Simulation summary

RbScO₂ (space group P4/nmm), at 3 GPa; MS-B86bl; H − H(P63/mmc): 41.63 meV atom⁻¹